Computed values

compound & symmetry & theory & remark & result \\
\hline
face-centered cubic lanthanum metal & - & DFT-r2SCAN & - & volume of the unit cell 147.7 Å³; number of atoms in the cell 4; volume per atom 36.92 Å³ \\
MoIr2Zn intermetallic & P4/mmm, tetragonal & DFT-HSE06 & - & unit-cell volume 56.47 Å³; number of atoms in the cell 4; volume per atom 14.12 Å³ \\
alpha-titanous chloride & R-3, rhombohedral & PBE+D3(BJ) & - & unit-cell volume (hexagonal axes) 533.2 Å³; number of atoms in the cell 24; volume per atom 22.22 Å³ \\
GaIn4As2P3 & I-4m2, tetragonal & DFT-r2SCAN & - & conventional cell volume 513.4 Å³; number of formula units Z 2; volume per atom 25.67 Å³ \\
La4ScAg5 intermetallic & P4/mmm, tetragonal & DFT-r2SCAN & - & unit cell volume (10 atoms) 260.2 Å³; volume per atom 26.02 Å³ \\
CaBe2Ge2-type Pt2SrAs2 & - & DFT-PBEsol & - & cell volume (10 atoms) 196.3 Å³ \\
CsPS3 & Immm, orthorhombic & DFT-r2SCAN & - & unit cell volume 629.4 Å³; number of formula units Z 4 \\
half-Heusler SnPdHf & - & DFT-r2SCAN & - & volume of the conventional unit cell 252.8 Å³; number of formula units Z 4 \\
ZnIn2GeN4 & I-42m & DFT-r2SCAN & - & unit cell volume 214.1 Å³; number of formula units Z 2 \\
Ti2TaAl intermetallic & P4/mmm, tetragonal & WC & - & volume of the unit cell (Z = 1) 66.41 Å³; volume per atom 16.60 Å³ \\
Pt2InZn & Pmmm & MS0 & - & unit cell volume 62.12 Å³; number of formula units Z 1 \\
SrPtGe3 (strontium platinum germanide) & I4mm, tetragonal & DFT-PBEsol & - & volume of the unit cell (Z = 2) 202.9 Å³; volume per atom 20.29 Å³ \\
molybdenum monophosphide & P-6m2, hexagonal & CHGNet 0.3.0 (machine-learned potential) & - & conventional cell volume 29.18 Å³; number of formula units Z 1; volume per atom 14.59 Å³ \\
RbMn2AsPo & Cmcm & DFT-r2SCAN & - & conventional cell volume 586.4 Å³; number of atoms in the cell 20 \\
LiIn4Se5 (lithium indium selenide) & I4/m, tetragonal & DFT-r2SCAN & - & cell volume V (20 atoms) 473.8 Å³ \\
O3-type VNaS2 & - & PET-OMat-S (machine-learned potential) & not the ground state & volume of the conventional unit cell (hexagonal axes, Z = 3) 219.3 Å³ \\